Computed values

tetragonal BiBa4AsO (space group I4mm, No. 107)
functional: r2SCAN with spin–orbit coupling
remark: The undoped crystal's own electrons and holes change the coefficient by 10 μV/K or more up to 10¹⁸ per cm³ at 600 K and up to 10¹⁹ at 900 K, and the second set's often at heavier doping and lower temperature too. Those values hang on the gap, and on giving electrons and holes the same relaxation time. r2SCAN usually makes a gap too narrow. HSE06 gives these bands a gap of 0.70 eV
Seebeck coefficient S (undoped, DOS scattering, 300 K): -131 μV K⁻¹
Seebeck coefficient S (undoped, DOS scattering, 600 K): -107 μV K⁻¹
Seebeck coefficient S (undoped, DOS scattering, 900 K): -91 μV K⁻¹

monoclinic hafnium(IV) nitride (space group C2/m, No. 12)
functional: r2SCAN with spin–orbit coupling
remark: The undoped crystal's own electrons and holes change the coefficient by 10 μV/K or more up to 10¹⁸ per cm³ at 900 K, and the second set's often at heavier doping and lower temperature too. Those values hang on the gap, and on giving electrons and holes the same relaxation time. r2SCAN usually makes a gap too narrow. HSE06 gives these bands a gap of 1.88 eV
Seebeck coefficient S (undoped, DOS scattering, 900 K): -552 μV K⁻¹

cubic AlRuCoTi (space group F-43m, No. 216)
functional: r2SCAN with spin–orbit coupling
remark: The undoped crystal's own electrons and holes change the coefficient by 10 μV/K or more up to 10¹⁹ per cm³ at 300 K, up to 10²⁰ at 600 K and up to 10²⁰ at 900 K, and the second set's often at heavier doping and lower temperature too. Those values hang on the gap, and on giving electrons and holes the same relaxation time. HSE06 gives these bands a gap of 0.80 eV
Seebeck coefficient S (undoped, DOS scattering, 300 K): 226 μV K⁻¹
Seebeck coefficient S (undoped, DOS scattering, 600 K): 147 μV K⁻¹
Seebeck coefficient S (undoped, DOS scattering, 900 K): 117 μV K⁻¹

monoclinic PdTa2S6 (space group C2/m, No. 12)
functional: r2SCAN with spin–orbit coupling
remark: The undoped crystal's own electrons and holes change the coefficient by 10 μV/K or more up to 10²⁰ per cm³ at 300 K, up to 10²⁰ at 600 K and up to 10²⁰ at 900 K, and the second set's often at heavier doping and lower temperature too. Those values, of which some even have their sign reversed, hang on the overlap, and on giving electrons and holes the same relaxation time. r2SCAN can close a real gap. HSE06 gives these bands a gap of 0.32 eV
Seebeck coefficient S (undoped, DOS scattering, 300 K): 60 μV K⁻¹
Seebeck coefficient S (undoped, DOS scattering, 600 K): 59 μV K⁻¹
Seebeck coefficient S (undoped, DOS scattering, 900 K): 54 μV K⁻¹

Bi2GeS4 (space group R-3m)
functional: HSE06 with spin–orbit coupling
Seebeck coefficient S (undoped, DOS scattering, 600 K): -565 μV K⁻¹
Seebeck coefficient S (undoped, DOS scattering, 900 K): -379 μV K⁻¹

chalcopyrite copper gallium diselenide
functional: HSE06 with spin–orbit coupling
Seebeck coefficient S (undoped, DOS scattering, 900 K): -723 μV K⁻¹

monoclinic ZrHf2Se6 (space group C2/m, No. 12)
functional: r2SCAN with spin–orbit coupling
remark: The undoped crystal's own electrons and holes change the coefficient by 10 μV/K or more up to 10¹⁸ per cm³ at 600 K and up to 10¹⁹ at 900 K, and the second set's often at heavier doping and lower temperature too. Those values hang on the gap, and on giving electrons and holes the same relaxation time. r2SCAN usually makes a gap too narrow. HSE06 gives these bands a gap of 0.77 eV
Seebeck coefficient S (undoped, DOS scattering, 300 K): 574 μV K⁻¹
Seebeck coefficient S (undoped, DOS scattering, 600 K): 260 μV K⁻¹
Seebeck coefficient S (undoped, DOS scattering, 900 K): 146 μV K⁻¹

thallium indium disulfide-III (space group P6_3/mmc, No. 194)
functional: HSE06 with spin–orbit coupling
Seebeck coefficient S (undoped, DOS scattering, 600 K): -367 μV K⁻¹
Seebeck coefficient S (undoped, DOS scattering, 900 K): -254 μV K⁻¹

rhombohedral Sr2TeS (space group R-3m, No. 166)
functional: r2SCAN with spin–orbit coupling
Seebeck coefficient S (undoped, DOS scattering, 900 K): -144 μV K⁻¹

SnSe2 (space group R-3m)
functional: HSE06 with spin–orbit coupling
Seebeck coefficient S (undoped, DOS scattering, 600 K): -797 μV K⁻¹
Seebeck coefficient S (undoped, DOS scattering, 900 K): -539 μV K⁻¹

CoPdP (space group P4/nmm)
functional: r2SCAN with spin–orbit coupling
remark: The undoped crystal's own electrons and holes change the coefficient by 10 μV/K or more up to 10²¹ per cm³ at 300 K, up to 10²¹ at 600 K and up to 10²¹ at 900 K, and the second set's often at heavier doping and lower temperature too. Those values, of which some even have their sign reversed, hang on the overlap, and on giving electrons and holes the same relaxation time. r2SCAN can close a real gap. HSE06 gives these bands no gap
Seebeck coefficient S (undoped, DOS scattering, 300 K): 24 μV K⁻¹
Seebeck coefficient S (undoped, DOS scattering, 600 K): 35 μV K⁻¹
Seebeck coefficient S (undoped, DOS scattering, 900 K): 29 μV K⁻¹

triclinic AlGaZnTe3Se (space group P1, No. 1)
functional: HSE06 with spin–orbit coupling
Seebeck coefficient S (undoped, DOS scattering, 900 K): -441 μV K⁻¹